DFT results

Fe4Ir (I4/m, no. 87) was studied in MS2, where its N(E) within ~0.2 eV of EF equals 0.807 states/eV per atom, its electron spin polarization in an energy window around EF equals 5.30 % and its largest local spin magnetic moment μ_spin equals 2.499 Bohr magnetons.